{"compound": "yttrium tungsten silicide Y₂W₃Si₄", "space_group": "Pnma, #62", "method": "r2SCAN", "bulk modulus B [GPa]": 173}
{"compound": "RhSi contact on InGaAs₂ (001)", "method": "r2SCAN", "specific interface energy γi [J/m^2]": 1.29}